DFT results

compound, symmetry, system, theory, result
BaCoP2O7, P-1, "(100) surface, ending in O over O and BaCoO, from the bulk band edges", r2SCAN+U, surface electron affinity 2.89 eV
Sr-Pt-Au compound Sr₆Pt₂Au, P-31m, "+2.4% equibiaxial strain in (0001), other strain components zero", PET-MAD-S 1.6 (machine-learned potential), "energy relative to the unstrained cell 8.653 meV/atom; mean in-plane stress, positive in tension 1.432 GPa"
LaIr₂B₂N, I4/mmm, -, HSE06, density of states within about 0.4 eV of the Fermi level 0.113 states/eV per atom
Mg₂OSe, Pmmn, "Cl-for-O substitution, in the growth regime where the defect forms most readily", r2SCAN with HSE06 band edges, formation energy with Fermi level at valence band top (charge +1) -0.66 eV; formation energy with Fermi level at valence band top (charge 0) 2.89 eV
(NH₄)₂VO(P₂O₇), P4bm, -, r2SCAN+U+rVV10, field gradient Vzz (N) -0.93 ×10²¹ V/m²; field gradient's asymmetry (N) 0.64; quadrupole coupling size (N) 0.461 MHz; highest NQR line (N) 0.419 MHz; field gradient Vzz (V) 8.89 ×10²¹ V/m²; field gradient's asymmetry (V) 0.00
La5Mg8Sn8, C2/m, -, r²SCAN, bulk modulus 52 GPa
MoTlOF2, P4/mmm, P4/mmm order, r²SCAN, net magnetic moment 0.21 μB/atom
cesium cobalt plutonium oxide Cs₂CoPu₃O₁₂, R-3m, -, r²SCAN, magnetisation 0.27 T; spin polarisation at Fermi level 98 %